Simulation summary

- monoclinic Pd2GeO6 [No. 12], n-type conduction: r²SCAN + spin-orbit coupling (S²σ/τ)_max at T = 300 K 9.4 ×10¹⁰ W/(m K² s), (S²σ/τ)_max at T = 600 K 30 ×10¹⁰ W/(m K² s), (S²σ/τ)_max at T = 900 K 49 ×10¹⁰ W/(m K² s)
- tetragonal RhTaO4 [No. 109], p-type transport: HSE06 + spin-orbit coupling (S²σ/τ)_max at T = 300 K 9.5 ×10¹⁰ W/(m K² s), (S²σ/τ)_max at T = 600 K 21 ×10¹⁰ W/(m K² s), (S²σ/τ)_max at T = 900 K 28 ×10¹⁰ W/(m K² s)
- rhombohedral HfNb3O6 [No. 148], n-type conduction: r²SCAN + spin-orbit coupling (remark: The undoped crystal's own electrons and holes change the coefficient by 10 μV/K or more up to 10¹⁸ per cm³ at 900 K, and the second set's often at heavier doping and lower temperature too. Those values hang on the gap, and on giving electrons and holes the same relaxation time. r2SCAN usually makes a gap too narrow. HSE06 gives these bands a gap of 2.00 eV; The electrons are so heavy that they may hop rather than move in bands, which the calculation assumes) (S²σ/τ)_max at T = 300 K 11 ×10¹⁰ W/(m K² s), (S²σ/τ)_max at T = 600 K 9.6 ×10¹⁰ W/(m K² s), (S²σ/τ)_max at T = 900 K 7.7 ×10¹⁰ W/(m K² s)
- tetragonal Mg2SeS [No. 115], p-type transport: r²SCAN + spin-orbit coupling (S²σ/τ)_max at T = 300 K 32 ×10¹⁰ W/(m K² s), (S²σ/τ)_max at T = 600 K 63 ×10¹⁰ W/(m K² s), (S²σ/τ)_max at T = 900 K 79 ×10¹⁰ W/(m K² s)
- triclinic SrGeO3 (strontium germanate) [No. 2], p-type transport: r²SCAN + spin-orbit coupling (remark: The holes are so heavy that they may hop rather than move in bands, which the calculation assumes) (S²σ/τ)_max at T = 300 K 6.2 ×10¹⁰ W/(m K² s), (S²σ/τ)_max at T = 600 K 5.2 ×10¹⁰ W/(m K² s), (S²σ/τ)_max at T = 900 K 4.8 ×10¹⁰ W/(m K² s)
- alpha-(UO2)2(C2O4)(OH)2·2H2O, n-type conduction: HSE06 + spin-orbit coupling (remark: The electrons are so heavy that they may hop rather than move in bands, which the calculation assumes) (S²σ/τ)_max at T = 300 K 2.3 ×10¹⁰ W/(m K² s), (S²σ/τ)_max at T = 600 K 1.6 ×10¹⁰ W/(m K² s), (S²σ/τ)_max at T = 900 K 1.2 ×10¹⁰ W/(m K² s)
- orthorhombic Ba4Te3Se [No. 65], p-type transport: r²SCAN + spin-orbit coupling (S²σ/τ)_max at T = 300 K 6.8 ×10¹⁰ W/(m K² s), (S²σ/τ)_max at T = 600 K 21 ×10¹⁰ W/(m K² s), (S²σ/τ)_max at T = 900 K 35 ×10¹⁰ W/(m K² s)
- SrCaMgAs2 [Cmc21], holes: r²SCAN + spin-orbit coupling (S²σ/τ)_max at T = 300 K 3.3 ×10¹⁰ W/(m K² s), (S²σ/τ)_max at T = 600 K 9.9 ×10¹⁰ W/(m K² s), (S²σ/τ)_max at T = 900 K 20 ×10¹⁰ W/(m K² s)